DFT results

intermetallic TaNbMo10 in C2/m, no. 12; rVV10 (remark: doubtful: it includes the strain energy of another functional's geometry); energy of mixing from NbMo5 and TaMo5 in the Cmmm structure: 0.011 meV/atom